1. Na2CuCoF7 in C2/c: r2SCAN+U elastic shear modulus 31 GPa, Young's modulus 80 GPa